Simulation summary

Compound; Symmetry; Case; Theory; Remark; Calculated bandgap energy [eV]; experiment
ordered Sn₀.₆₂₅Si₀.₃₇₅; P4̄3m, #215; -; r2SCAN; doubtful: the gap is so narrow that the bands may be crossed or inverted; 0.13; -
Bi₃LuO₆; P2/c, #13; -; r2SCAN; -; 1.48; -
stannite SnCdAg₂S₄; -; -; HSE06; -; 1.40; -
Na₂K₂SeS; P4mm, #99; -; HSE06; -; 3.26; -
Cs₃RbPb₅PoC₄O₁₂F₄; R3m, #160; -; PBE0; -; 2.84; -
Nb4CN; C2/m; -; r2SCAN; -; 0.00; -
ZnPt₃Sr₂Sb₄; P4̄m2, #115; -; r2SCAN; -; 0.00; -
CsPo; P63/mmc; -; TASK; -; 0.00; -
Hf₃SrN₄; P6₃/mmc, #194; -; r2SCAN; -; 0.00; -
Mg9InGa2; P4/mmm; -; PBEsol; -; 0.00; -
ZnNiAl4O8; R3m; -; HSE06; -; 4.27; -
GaZn₂AuSr; Imm2, #44; at the lattice parameters of SrCuZn₂Ga; LDA; -; 0.00; -
TlRb₂AsF₆; R3, #146; -; HSE06; -; 5.26; -
Mo₃KCsO₁₀; P1̄, #2; -; r2SCAN; -; 3.71; -
Al₂₀Li₄O₃₁; R3, #146; -; r2SCAN; -; 4.39; -
SnAlAu₂Sr; Imm2, #44; -; HSE06; -; 0.00; -
Y5AlTe4; I4/m; -; r2SCAN; -; 0.00; -
Ti₄AsN₃; P6₃/mmc, #194; -; HSE06; -; 0.00; -
AlHI; P1̄, #2; -; HSE06; -; 2.92; -
Cs3Cu2MnBr9; P-3m1; -; HSE06; -; 0.00; -
Sc₂Se₂S; C2/m, #12; -; HSE06; -; 1.53; -
W₂O₃I₄; C2/m, #12; two-dimensional crystal, 2-layer; SCAN+rVV10; -; 0.00; -
EuAsO3; P21/m; -; HSE06; -; 0.17; -
AlPtLu₂; Amm2, #38; -; HSE06; -; 0.00; -
Ti₃Pr₂O₉; P3̄c1, #165; -; HSE06; 4f levels left out; 3.73; -
Mo₃TaCsSe₆S₂; P6̄m2, #187; -; HSE06; -; 1.89; -
Cu2Sb2Se5; C2/m; -; HSE06; -; 0.00; -
Be2B2O5; C2; -; HSE06; -; 7.93; -
Li4Al3Ge3O12Cl; P-43n; -; r2SCAN; -; 5.00; -
EuNaRb₂Br₆; Fm3̄m, #225; -; HSE06; -; 1.59; -
B₂O₃; C2/m, #12; -; HSE06; -; 6.55; B2O3 (phase not stated): band gap 9.0 eV
Zn₇S₃Te₂Se₂; Imm2, #44; -; PBEsol; -; 0.57; -